First-principles data

compound & symmetry & case & theory & result \\
\hline
TiSe$_{2}$ & R3m & - & PBEsol+DMFT & γ 1.473 mJ/(mol K²) \\
K$_{3}$PbCu$_{2}$F$_{9}$ & P$\bar{3}$m1 & - & r²SCAN & energy above the convex hull 71 meV/atom; cohesive energy E$_{c}$ 3.84 eV/atom; Fermi-level density of states 0.12 per eV per atom; γ$_{bare}$ 4.2 mJ/(mol K²); calculated density 4.47 g/cm³; ΔH$_{f}$ (incl. SOC) -2.409 eV/atom \\
Sr$_{6}$NiAg & P$\bar{3}$1c & - & r²SCAN & energy above the convex hull 46 meV/atom; cohesive energy E$_{c}$ 2.32 eV/atom; Fermi-level density of states 0.61 per eV per atom; γ$_{bare}$ 11.52 mJ/(mol K²); calculated density 3.24 g/cm³ \\
WMo$_{2}$O$_{8}$ & P$\bar{3}$m1 & +1% biaxial strain in the (001) plane & PBEsol+DMFT & γ 8.50 mJ/(mol K²) \\